First-principles data

EAM (force field) gives W [Im-3m] a conventional cell volume of 31.70 Å³, a number of atoms in the cell of 2 and a volume per atom of 15.85 Å³.